Calculated properties

Compound	Space group	Theory	Result
Al2PN	P-4m2, #115	PBEsol	cell volume 59.03 Å³; number of formula units Z 1
ordered In0.5Ga0.5BSb2	Amm2, #38	r²SCAN+SOC	cell volume (16 atoms) 393.2 Å³; volume per atom 24.58 Å³
Zn4Pd4ScYSr2	C2/m, #12	r2SCAN	cell volume (24 atoms) 514.9 Å³
titanium platinum carbide (Ti7Pt2C6)	P-3m1, #164	r2SCAN	cell volume 170.1 Å³; number of atoms in the cell 15
cadmium silver tin sulfide (CdAg2SnS4)	I-4, #82	r²SCAN+rVV10	cell volume (16 atoms) 387.5 Å³
TiNi4Sn3	I4/mmm	PBEsol	cell volume (Z = 2) 236.5 Å³
YPtCuGa2 intermetallic	P4/nmm, #129	r2SCAN	cell volume 177.5 Å³; number of formula units Z 2; volume per atom 17.75 Å³
dihafnium silicide	I4/mcm, #140	rev-vdW-DF2	cell volume (Z = 4) 222.9 Å³